Within r2SCAN, Zr2ON2 (space group P1) is found to have a mean Bader basin volume V$_{Bader}$ of Zr of 10.9 Å3, a mean Bader basin volume V$_{Bader}$ of O of 13.5 Å3 and a mean Bader basin volume V$_{Bader}$ of N of 14.9 Å3.

Within r2SCAN+rVV10 with HSE06 band edges, Im-3m Cr(110) on Fm-3m ZrO2(110) (remark: this method failed a lab check: a barrier's change between two metals on one substrate) is found to have an electron injection barrier of 0.753 eV and a hole injection barrier of 4.24 eV.

AgPbAsO$_{4}$ (space group P$\bar{1}$) was studied in r2SCAN with spin–orbit coupling, where its SOC-induced valence-band spin splitting equals 0.00 meV, its VB spin-splitting coefficient α equals 0.00 eV Å, its magnitude of the conduction-band spin splitting equals 0.00 meV and its conduction-band spin-splitting constant α equals 0.00 eV Å.

LuCd$_{3}$ intermetallic (space group Cmcm) was studied in r2SCAN, where its formation energy equals -0.25 eV per atom.